Calculated properties

With DFT-PBEsol, we obtain for tetragonal HfTiAu2 (space group P4mm, no. 99) a conventional cell volume of 70.57 Å³, a number of atoms in the cell of 4 and a volume per atom of 17.64 Å³. With DFT-r2SCAN, we obtain for monoclinic YAl3N4 (space group Cm, no. 8) a conventional cell volume (Z = 2) of 195.5 Å³. With DFT-r2SCAN, we obtain for hexagonal Tb3Au2In3 (space group P-62m, no. 189) a conventional cell volume (Z = 1) of 194.5 Å³ and a volume per atom of 24.31 Å³. With r2SCAN+D3(BJ), we obtain for orthorhombic CaLa2Zn (space group Immm, no. 71) a conventional cell volume (8 atoms) of 244.7 Å³ and a volume per atom of 30.59 Å³. With DFT (LDA), we obtain for tetragonal MgPb (space group P4/mmm, no. 123) a conventional cell volume of 49.27 Å³, a number of atoms in the cell of 2 and a volume per atom of 24.64 Å³. With r2SCAN+U, we obtain for rhombohedral SrCo(PO4)2 (space group R-3, no. 148) a conventional cell volume (hexagonal axes, Z = 3) of 405.4 Å³. Calculations on triclinic Sm2Mn3Sb4S12 (space group P-1, no. 2) with DFT-r2SCAN yield a conventional cell volume (21 atoms) of 464.3 Å³. Calculations on cubic AuIn2 (space group Fm-3m, no. 225) with DFT-r2SCAN yield a conventional cell volume (Z = 4) of 283.8 Å³. With DFT-r2SCAN, we obtain for monoclinic CoFe23SbS47 (space group Pm, no. 6) a conventional cell volume (Z = 1) of 982.1 Å³. With PET-OMAD-S (machine-learned potential), we obtain for monoclinic LiAgTa2Te6 (space group C2/m, no. 12) a conventional cell volume of 496.2 Å³ and a number of atoms in the cell of 20. Calculations on cubic YZrFe4 (space group F-43m, no. 216) with DFT-r2SCAN yield a conventional cell volume (24 atoms) of 378.0 Å³. Calculations on rock-salt ScN (space group Fm-3m) with DFT-PBEsol yield a conventional cell volume of 89.44 Å³ and a number of atoms in the cell of 8.